Simulation summary

At the PBEsol level, Cu3Au-type Pd3Sn shows a volume of the unit cell of 64.68 Å³ and a number of atoms in the cell of 4.
According to HSE06, orthorhombic SrCaPb2Se4 (Imma, No. 74) has a volume of the unit cell of 933.6 Å³ and a number of atoms in the cell of 32.
According to r2SCAN, monoclinic KRbNa2ZrTe4 (P2, No. 3) has a volume of the unit cell (9 atoms) of 386.6 Å³ and a volume per atom of 42.96 Å³.
At the MACE-MPA-0 (machine-learned potential) level, hexagonal MnPd (P63/mmc, No. 194) (remark: not the ground state) shows a volume of the unit cell of 61.56 Å³, a number of atoms in the cell of 4 and a volume per atom of 15.39 Å³.